r2SCAN predicts that the point defect Cu_Si in melt-quenched amorphous O0.4545Si0.3636N0.1818 (mean over sites) (remark: the same calculation in HSE06 failed its lab check in oxides; a learned potential made the glass) has a charge-state transition level (0/-) referenced to the VBM of 0.47 eV and a charge-state transition level (-/2-) referenced to the VBM of 2.02 eV.

DD-RSH-CAM gives Sb vacancy in ScGeSbO6 (space group P42nm) a charge-state transition level (3+/2+) referenced to the VBM of 0.61 eV, a charge-state transition level (3+/2+) under the CBM of 4.49 eV, a charge-state transition level (0/-) referenced to the VBM of 2.35 eV, a charge-state transition level (0/-) under the CBM of 2.76 eV, a charge-state transition level (-/2-) referenced to the VBM of 2.96 eV and a charge-state transition level (-/2-) under the CBM of 2.14 eV.

DD-RSH-CAM predicts that the point defect I_Se in RhPSe (space group #198) (remark: further charges may be stable) has a charge-state transition level (+/0) referenced to the VBM of 1.64 eV and a charge-state transition level (+/0) under the CBM of 0.02 eV.

r2SCAN predicts that the Mg_Si-O_N associate in beta-Si3N4 has a charge-state transition level (0/-) referenced to the VBM of 0.27 eV.

r2SCAN with HSE06 band edges gives the point defect Bi_i in Bi3Al5O12 (space group #230) a charge-state transition level (3+/+) referenced to the VBM of 2.85 eV, a charge-state transition level (3+/+) under the CBM of 1.51 eV, a charge-state transition level (+/-) referenced to the VBM of 2.90 eV and a charge-state transition level (+/-) under the CBM of 1.46 eV.

HSE06 predicts that Zn vacancy in CdZnSe2 (space group P3m1) (remark: further charges may be stable) has a charge-state transition level (2+/0) referenced to the VBM of 0.25 eV, a charge-state transition level (2+/0) under the CBM of 1.51 eV, a charge-state transition level (0/2-) referenced to the VBM of 0.61 eV and a charge-state transition level (0/2-) under the CBM of 1.15 eV.

r2SCAN with HSE06 band edges predicts that the point defect S_i in 6H-ZnS (space group #186) has a charge-state transition level (+/0) referenced to the VBM of 0.67 eV, a charge-state transition level (+/0) under the CBM of 2.72 eV, a charge-state transition level (0/2-) referenced to the VBM of 3.17 eV and a charge-state transition level (0/2-) under the CBM of 0.22 eV.

HSE06 gives the point defect Sb_Ge in TiGeO4 (space group #65) (remark: further charges may be stable) a charge-state transition level (+/0) referenced to the VBM of 2.90 eV and a charge-state transition level (+/0) under the CBM of 0.00 eV.

DD-RSH-CAM gives the point defect Sc_i in YScO3 (space group #185) (remark: further charges may be stable) a charge-state transition level (3+/2+) referenced to the VBM of 4.76 eV and a charge-state transition level (3+/2+) under the CBM of 1.69 eV.

r2SCAN with HSE06 band edges gives interstitial H in Y6WO12 (space group R-3) a charge-state transition level (+/-) referenced to the VBM of 3.54 eV and a charge-state transition level (+/-) under the CBM of 1.00 eV.

HSE06 gives the Cl_O-V_O associate in alpha-Al2O3 (remark: the host may rearrange around Cl_O–v_O(-1)) a charge-state transition level (0/-) referenced to the VBM of 7.07 eV and a charge-state transition level (0/-) under the CBM of 1.04 eV.

HSE06 gives the point defect Si_Sb in 6H-perovskite Ba3MgSb2O9 a charge-state transition level (+/0) referenced to the VBM of 1.20 eV, a charge-state transition level (+/0) under the CBM of 3.62 eV, a charge-state transition level (0/-) referenced to the VBM of 1.47 eV and a charge-state transition level (0/-) under the CBM of 3.35 eV.

DD-RSH-CAM gives interstitial C in 2H-WS2 (space group P63/mmc) a charge-state transition level (0/-) referenced to the VBM of 0.80 eV, a charge-state transition level (0/-) under the CBM of 0.82 eV, a charge-state transition level (-/2-) referenced to the VBM of 1.36 eV and a charge-state transition level (-/2-) under the CBM of 0.26 eV.

r2SCAN+rVV10 with HSE06 band edges predicts that C on As's site in wurtzite InAs (space group P63mc) has a charge-state transition level (0/-) referenced to the VBM of 0.04 eV and a charge-state transition level (0/-) under the CBM of 0.43 eV.

HSE06 gives the point defect Ge_N in Ca4GeN4 (space group #14) (site 4e at 0.4 0.52 0.61) (remark: further charges may be stable) a charge-state transition level (3+/2+) referenced to the VBM of 0.06 eV, a charge-state transition level (3+/2+) under the CBM of 2.40 eV, a charge-state transition level (2+/+) referenced to the VBM of 0.57 eV, a charge-state transition level (2+/+) under the CBM of 1.88 eV, a charge-state transition level (+/0) referenced to the VBM of 1.17 eV and a charge-state transition level (+/0) under the CBM of 1.29 eV.

r2SCAN+rVV10 with HSE06 band edges gives the point defect N_S in Janus SnSeS a charge-state transition level (0/-) referenced to the VBM of 0.91 eV and a charge-state transition level (0/-) under the CBM of 0.71 eV.